Au4Ca2Ga3In (space group P-4m2) was studied in r²SCAN, where its nearest neighbours (Au–Ga) equals 2.49 Å, its nearest neighbours (Au–In) equals 2.73 Å and its nearest neighbours (Ca–Au) equals 3.33 Å.
A slab model of the (110) surface of Ir2Ti3W (thickness ≈ 9 Å, indexed as {110} in the underlying cubic cell, Rh substituted for the outermost Ir) was studied in HSE06, where its work function equals 4.5 eV.
Within HSE06, the O_N-O_N complex in c-boron nitride (remark: shallow levels aren't counted) is found to have a highest stable charge of 2 e and a lowest stable charge of 0 e.
CsRb3Se2 (space group P-4m2) was studied in HSEsol, where its calculated band gap equals 2.5 eV.